Simulation summary

## rhombohedral BaPdAgZn in R3m
MACE-MPA-0 (machine-learned potential) results
unit cell volume (hexagonal axes, 12 atoms): 307.1 Å³

## Ba2PdO3 in Immm
r²SCAN results
conventional cell volume: 210.1 Å³
number of formula units Z: 2
volume per atom: 17.50 Å³